{"formula": "Ga2CuMg6", "sg": "P-62m", "xc": "mBEEF", "density of electronic states g(E) within roughly 0.4 eV on either side of the Fermi level [states/eV per atom]": 0.382}